Simulation summary

formula  space group  functional  result
TmCo4B4  P42/nmc  r2SCAN  net moment without 4f moments 0.00 μB per formula unit
Nd4MnOSe6  P63mc  r2SCAN  net moment without 4f moments 0.00 μB per formula unit
orthorhombic Er₅Si₄  -  r2SCAN  net moment without 4f moments 1.07 μB per formula unit; magnetisation without 4f moments 0.062 T; spin polarisation at Fermi level percent without 4f moments 19
BaNd2CuO5  P4/mbm  r2SCAN+U  net moment without 4f moments 1 μB per formula unit; magnetisation without 4f moments 0.089 T
Nd₂Co₇B₃  P6/mmm  r2SCAN  net moment without 4f moments 5.43 μB per formula unit; magnetisation without 4f moments 0.44 T
Nd₂Cu(SO₄)₂(TeO₃)₂  P1̄  r2SCAN  net moment without 4f moments 0.00 μB per formula unit